Simulation summary

TiRhCo₂ [P4/mmm]
functional: PBEsol+DMFT
electronic heat capacity coefficient γ: 18.996 mJ/(mol K²)

SrMg₄Cu [Pmma]
functional: DFT (r2SCAN)
energy above hull: 24 meV/atom
cohesive energy: 2.17 eV/atom
states at Fermi level: 0.48 per eV per atom
unenhanced Sommerfeld coefficient: 6.78 mJ/(mol K²)
density: 2.79 g/cm³

Mg2SnN [R-3m]
functional: DFT (r2SCAN)
energy above hull: 57 meV/atom
cohesive energy: 3.44 eV/atom
states at Fermi level: 0.24 per eV per atom
unenhanced Sommerfeld coefficient: 2.28 mJ/(mol K²)
density: 4.47 g/cm³
formation energy with spin-orbit coupling: -0.569 eV/atom

WC-type RuB, -1% biaxial strain in the (10-10) plane
functional: PBEsol+DMFT
electronic heat capacity coefficient γ: 1.368 mJ/(mol K²)